compound, space group, theory, bulk elastic modulus [GPa]
Zr₂GaGe₃, "Amm2, orthorhombic", DFT (r2SCAN), 117